PBEsol+DMFT gives Co2 Ni1 W1 (No. 123) an electronic specific heat coefficient of 2.704 mJ/(mol K²).